Calculated properties

Li2Ba2USe5 (space group C2/m) by r2SCAN+rVV10 -> U-projected spin moment magnitude from a calculation with spin-orbit coupling 1.88 μ_B